DFT results

r2SCAN+U run on BaV8O20 (space group P2) finished: bulk modulus K = 31 GPa